Simulation summary

[r2SCAN] AgAs2 in P21/c: volume of the conventional unit cell (Z = 4) = 274.4 Å³, volume per atom = 22.87 Å³
[GFN1-xTB (tight binding)] RhCu11 in C2/m: volume of the conventional unit cell (Z = 2) = 332.2 Å³
[SevenNet-0 (machine-learned potential)] LaAlGa2O6 in R-3: volume of the conventional unit cell (hexagonal axes) = 382.3 Å³, number of atoms in the cell = 30, volume per atom = 12.74 Å³
[PET-MAD-S 1.6 (machine-learned potential)] Y4BSeS2 in Cmmm: volume of the conventional unit cell = 348.4 Å³, number of atoms in the cell = 16
[LDA] NaAlH4 (sodium alanate) in Cmcm: volume of the conventional unit cell = 285.1 Å³, number of formula units Z = 4
[PBEsol] Cs2AgBiBr6 in P4/mmm: volume of the conventional unit cell (Z = 1) = 359.2 Å³, volume per atom = 35.92 Å³
[r2SCAN] Rh2InSn2Sb in Fmm2: volume of the conventional unit cell = 473.8 Å³, number of formula units Z = 4, volume per atom = 19.74 Å³
[r2SCAN] BaSrTi2N4 in I-4: volume of the conventional unit cell = 261.4 Å³, number of formula units Z = 2
[r²SCAN+rVV10] CdV2O5Cl2 in P21/m: volume of the conventional unit cell = 319.0 Å³, number of atoms in the cell = 20
[LDA] FePtPdCu in I-4m2: volume of the conventional unit cell = 103.1 Å³, number of atoms in the cell = 8
[PBEsol] CrCoAl in I4mm: volume of the conventional unit cell = 68.90 Å³, number of atoms in the cell = 6
[MACE-MPA-0 (machine-learned potential)] Ga2Al3PSb4 in R3m: volume of the conventional unit cell (hexagonal axes) = 831.4 Å³, number of formula units Z = 3, volume per atom = 27.71 Å³